DFT results

We ran HSE06 on CuInSTe [Cc, No. 9] and found that its shortest distance between two atoms is 2.332 Å.